DFT results

a (110)-oriented Zr$_{9}$Co$_{7}$In$_{14}$ surface (Fm$\bar{3}$m) was studied in DFT-r2SCAN, where its WF equals 3.75 eV. Within DFT-r2SCAN, a (101)-oriented Sr$_{2}$MnNbO$_{6}$ surface (I4/m) (outermost layer SrO, subsurface O) is found to have a WF of 2.46 eV. The (10-10) surface of SnTe2 (P-3m1) (11.1 Å film) was studied in DFT-PBEsol, where its WF equals 4.67 eV. Within DFT-r2SCAN, the (111) surface of TmZn (Pm-3m) (ending in Zn over Tm) is found to have a WF of 3.81 eV. The (010) surface of Rb3Au7 (Cmmm) (ending in half a plane of Au over Rb) was studied in DFT-r2SCAN, where its WF equals 3.42 eV. The (001) surface of Ba12Pd5Pt (C2/m) (ending in 3 Ba over 3 Pd) was studied in r2SCAN+rVV10, where its WF equals 2.45 eV. a (001)-oriented GdZnSn$_{2}$ surface (P4/nmm) (outermost layer 2 Sn, subsurface Gd) was studied in DFT-r2SCAN, where its WF equals 4.66 eV. a (201)-oriented CaAuGa surface (Pnma) was studied in DFT-r2SCAN, where its WF equals 3.31 eV. Within DFT (LDA), a (110)-oriented Cu$_{3}$BiSe$_{4}$ surface (Pmn2$_{1}$) (10.4 Å film) is found to have a WF of 5.09 eV. Within WC, a (110)-oriented Hf$_{2}$FeIn surface (P4/mmm) (10.7 Å film) is found to have a WF of 3.83 eV. Within DFT-r2SCAN, a (112)-oriented La$_{3}$Ni$_{2}$As$_{2}$N$_{3}$ surface (I4/mmm) (outermost layer As, subsurface LaN) is found to have a WF of 3.06 eV. Within DFT-r2SCAN, a (01$\bar{1}$2)-oriented NiFe(PO$_{4}$)$_{2}$ surface (R3) (outermost layer O, subsurface O and O) is found to have a WF of 8.19 eV. Within DFT-r2SCAN, a (10$\bar{1}$0)-oriented YPt$_{2}$Sn surface (P6$_{3}$/mmc) (outermost layer a half-occupied layer of Sn, subsurface YPt$_{2}$) is found to have a WF of 4.07 eV. Within SOGGA, a (010)-oriented InAuNiSn surface (C2/m) (4.1 Å film) is found to have a WF of 4.26 eV. a (100)-oriented PrNi$_{5}$P$_{2}$ surface (Immm) (no spin) was studied in DFT-r2SCAN, where its WF equals 3.97 eV. a (001)-oriented LaTi$_{2}$N$_{2}$ surface (Immm) was studied in DFT-r2SCAN, where its WF equals 1.93 eV. a (110)-oriented Y$_{5}$RuAg$_{4}$ surface (P4/mmm) (9.9 Å film) was studied in DFT-PBEsol, where its WF equals 3.40 eV. a (100)-oriented Nb$_{5}$MoSn$_{2}$ surface (P$\bar{4}$m2) (outermost layer a half-occupied layer of Nb, subsurface NbMoSn) was studied in DFT-r2SCAN, where its WF equals 3.93 eV. A (010)-oriented film of FeCoSi (about 7 Å thick, with Hf for the outermost Co) was studied in BEEF-vdW, where its WF equals 3.66 eV. Within DFT-r2SCAN, a (110)-oriented hollandite-type KV$_{4}$O$_{8}$ surface is found to have a WF of 3.30 eV. Within r2SCAN+rVV10, a (21$\bar{3}$0)-oriented Nb$_{2}$AuAl$_{3}$ surface (P6$_{3}$/mmc) is found to have a WF of 4.39 eV. Within DFT-r2SCAN, a (001)-oriented TaW surface (C2/m) (outermost layer Ta, subsurface W) is found to have a WF of 3.76 eV. Within DFT-r2SCAN, the (10-12) surface of InTi4N3 (P63/mmc) is found to have a WF of 3.28 eV. The (10-11) surface of Ta5S8 (P63/mmc) (ending in half a plane of S over Ta, 2 S, 2 S and 4 Ta) was studied in DFT-r2SCAN, where its WF equals 4.97 eV.